Cu2NiTeO6 (I2_12_12_1)
functional: r2SCAN+U
minimum Cu–O interatomic distance: 1.92 angstrom
minimum Te–O interatomic distance: 1.92 angstrom
minimum Ni–O interatomic distance: 2.01 angstrom

Ra3CaPb2O6 (P-3m1)
functional: DFT-r2SCAN
minimum Pb–O interatomic distance: 2.15 angstrom
minimum Ca–O interatomic distance: 2.33 angstrom
minimum Ra–O interatomic distance: 2.86 angstrom